compound, space group, case, functional, remark, result
lithium tantalate, R3c, "Be diffusing interstitially, rhombohedral, q = +2", r2SCAN, -, ΔEm for migration in the (0 0 1) plane 0.46 eV; upper limit on E_mig for 3D diffusion 0.80 eV
beryllium oxide, P63mc, "Ru diffusing interstitially, wurtzite, q = +2", r2SCAN, -, 3D migration barrier 3.14 eV
boron nitride, -, "Zn diffusing interstitially, hexagonal, q = +2", HSE06, this method missed its lab check, ΔEm for migration in the (0 0 1) plane 0.35 eV
silica, -, "vanadium diffusing interstitially, α-quartz, q = +2, unpaired electrons: 3", RPA+ on r2SCAN's orbitals, this method missed its lab check, migration barrier along [0 0 1] 0.43 eV
SrTiO3, -, "Ni migration by the interstitial mechanism, tetragonal, charge +2", RPA+ on HSE06's orbitals, "At the highest saddle the closed shell isn't the lowest electronic state; If the spin changes on the way, to 2 unpaired electrons, the barrier in r2SCAN could be as low as 1.77 eV; If the spin changes on the way, to 2 unpaired electrons, the barrier in HSE06 could be as low as 1.78 eV; this method missed its lab check", 3D migration barrier 2.86 eV
zinc selenide, F-43m, "Cd–vacancy pair moving on the Zn sublattice, zinc-blende, q = -2", r2SCAN, -, 3D migration barrier 1.38 eV; highest transition state energy for dopant hopping 0.84 eV
YMgNi2, Amm2, "Ni migration by the interstitial mechanism, path: the easiest", r2SCAN on a learned potential's paths, -, migration energy barrier 0.32 eV
In2O3, -, "Hf migration by the vacancy mechanism, bixbyite, on In's site, paired with a vacancy of In, charge -2", r2SCAN, this method missed its lab check, 3D migration barrier 2.98 eV
GaZnAgSe3, Cm, "Ag diffusing interstitially, ion charge: 1, path: the easiest", r2SCAN+rVV10 on a learned potential's paths, -, migration energy barrier 0.02 eV
alumina, -, "N diffusing interstitially, corundum, q = -3", HSE06, this method missed its lab check, 3D migration barrier 2.43 eV
boron arsenide, F-43m, "Fe diffusing interstitially, zinc-blende, q = 0, unpaired electrons: 2", HSE06, -, 3D migration barrier 2.06 eV
tungsten disulfide, P63/mmc, "Ca diffusing interstitially, bulk 2H, q = +2", HSE06, "r2SCAN's barrier changed by -0.29 eV from the smaller supercell to the larger, so it may not be converged in the cell's size", ΔEm for migration in the (0 0 1) plane 1.56 eV